First-principles data

compound, space group, method, result
CaS, P63/mmc, r2SCAN, quadrupole coupling size (S) 1.98 MHz; highest NQR line (S) 0.991 MHz
pyrochlore La2Ti2O7, Fd-3m, r2SCAN, quadrupole coupling size (Ti) 11.6 MHz; highest NQR line (Ti) 2.49 MHz
ScZr2, "P6/mmm, hexagonal", r2SCAN, quadrupole coupling size (Zr) 35.1 MHz; highest NQR line (Zr) 10.5 MHz
Ca3Ni3PdO8, R-3m, r²SCAN+U, quadrupole coupling size (Ni) 2.38 MHz; highest NQR line (Ni) 1.20 MHz
Ba2O10Ta2Te, "Pbca, orthorhombic", r2SCAN, quadrupole coupling size (Ta) 1095 MHz; highest NQR line (Ta) 223 MHz; field gradient Vzz (Te) -13.7 ×10²¹ V/m²; field gradient's asymmetry (Te) 0.23
Ca2GaLaO, "P4/mmm, tetragonal", r2SCAN, quadrupole coupling size (La) 19.5 MHz; highest NQR line (La) 4.17 MHz; field gradient Vzz (Ga) 2.15 ×10²¹ V/m²; field gradient's asymmetry (Ga) 0.00; quadrupole coupling size (Ga) 8.91 MHz; highest NQR line (Ga) 4.45 MHz
LiAlBr4 (lithium aluminum bromide), "P-42c, tetragonal", r²SCAN+rVV10, quadrupole coupling size (Al) 0.426 MHz; highest NQR line (Al) 0.122 MHz; field gradient Vzz (Br) 27.2 ×10²¹ V/m²; field gradient's asymmetry (Br) 0.32; quadrupole coupling size (Br) 203 MHz; highest NQR line (Br) 103 MHz
Fe2Sb2Sn, "C2/c, monoclinic", r2SCAN, quadrupole coupling size (Sb) 298 MHz; highest NQR line (Sb) 88.6 MHz
Cl6HRe, "P-1, triclinic", r²SCAN+rVV10, quadrupole coupling size (H) 0.036 MHz; highest NQR line (H) 0.030 MHz
CsKThBr6, P-31c, r²SCAN+rVV10, quadrupole coupling size (K) 0.830 MHz; highest NQR line (K) 0.415 MHz; field gradient Vzz (Th) -0.25 ×10²¹ V/m²; field gradient's asymmetry (Th) 0.00; quadrupole coupling size (Th) 18.8 MHz; highest NQR line (Th) 5.63 MHz
NaCaB5O6(OH)6·5H2O, "P-1, triclinic", r²SCAN+rVV10, quadrupole coupling size (Ca) 1.14 MHz; highest NQR line (Ca) 0.237 MHz
Br4Cs2Sr, "Cmce, orthorhombic", r²SCAN+rVV10, quadrupole coupling size (Sr) 17.8 MHz; highest NQR line (Sr) 2.92 MHz
LiCaCeCl6, P-31c, r²SCAN+U, quadrupole coupling size (Ca) 0.080 MHz; highest NQR line (Ca) 0.017 MHz; field gradient Vzz (Cl) -4.47 ×10²¹ V/m²; field gradient's asymmetry (Cl) 0.90; quadrupole coupling size (Cl) 8.82 MHz; highest NQR line (Cl) 4.98 MHz
Ag4CaGe2, "Cmmm, orthorhombic", r2SCAN, quadrupole coupling size (Ge) 28.1 MHz; highest NQR line (Ge) 4.68 MHz
MgNb3S6, "P6322, hexagonal", r2SCAN, quadrupole coupling size (S) 4.05 MHz; highest NQR line (S) 2.24 MHz
Y6In2Al, P-62m, r2SCAN, quadrupole coupling size (Al) 1.93 MHz; highest NQR line (Al) 0.579 MHz